Calculated properties

half-Heusler GeInLi (F-43m), holes
functional: r2SCAN+SOC
remark: The undoped crystal's own electrons and holes change the coefficient by 10 μV/K or more up to 10¹⁸ per cm³ at 300 K, up to 10¹⁹ at 600 K and up to 10²⁰ at 900 K, and the second set's often at heavier doping and lower temperature too. Those values, of which some even have their sign reversed, hang on the gap, and on giving electrons and holes the same relaxation time. r2SCAN can close a real gap
600 K Seebeck coefficient when doped to 1e+18 carriers per cubic centimeter: -47 μV/K
600 K Seebeck coefficient when doped to 1e+19 carriers per cubic centimeter: 158 μV/K
600 K Seebeck coefficient when doped to 1e+20 carriers per cubic centimeter: 143 μV/K

Rh3B2 (R-3c)
functional: r2SCAN
nearest-neighbour Rh–B distance: 2.08 Å

As3SbSi2Zn2 (C2), V_{Si}
functional: HSE06
remark: further charges may be stable
double donor level (+2/+1) above E_v: 0.06 eV
double donor level (+2/+1) below E_c: 1.32 eV
donor level (+1/0) above E_v: 0.27 eV
donor level (+1/0) below E_c: 1.11 eV
transition level (0/-2) above E_v: 1.04 eV
transition level (0/-2) below E_c: 0.34 eV

BaGe3Pd (I4mm)
functional: r2SCAN
V_zz(Ba): 1.93 ×10²¹ V/m²
EFG asymmetry (Ba): 0.00
magnitude of e²qQ/h at the Ba site: 11.0 MHz
position of the highest-frequency peak in the barium NQR spectrum: 5.50 MHz

AuSe2Sn3 (P-3m1)
functional: r2SCAN+rVV10
mean atomic volume: 24.7 Å³/atom

Ca4O20Si4Ti3Zr (P-1)
functional: r2SCAN
hull distance: 10 meV atom⁻¹
cohesive energy: 6.58 eV atom⁻¹
mass per unit volume: 3.64 g/cm³

Ca2Sb2Sr (P-3m1)
functional: r2SCAN+rVV10
constant-volume specific heat (Cv, 298 K): 0.293 J g⁻¹ K⁻¹

1T-GeS2 (P-3m1)
functional: PBEsol, with HSE06's band energies
acoustic phonon contribution to electron resistivity (to the nearest 5%): 10 %
momentum relaxation time τ_m of electrons: 18 fs
best-axis electron mobility from a full-matrix-element calculation: 100 cm²/Vs
abs(S) at n_e = 10¹⁸ cm⁻³ (same model): 500 μV/K
HSE06 electron DOS effective mass: 1.76 m_0
μ_n (basal plane): 100 cm²/Vs

C4H14F2CoN2O6 (P2_1/c)
functional: PET-OMat-S (machine-learned potential)
mean atomic volume: 9.2 Å³/atom

CaSn3Te4 (I4/mmm)
functional: r2SCAN+rVV10
N(E_F) including spin-orbit coupling: 0.001 per eV per atom

BaO11P2Ta2 (R-3m)
functional: r2SCAN
computed minimum direct band gap with spin-orbit coupling: 3.19 eV

K2CaCd2O4 (C2/m)
functional: r2SCAN shifted to the HSE06 gap
long-wavelength refractive index: 1.87
high-frequency dielectric constant ε_∞: 3.50
real part of the complex refractive index at 589 nm: 1.95
long-wavelength Δn: 0.218
double refraction for 589 nm light: 0.258
absorption threshold for vertical transitions at α = 1 μm⁻¹: 2.73 eV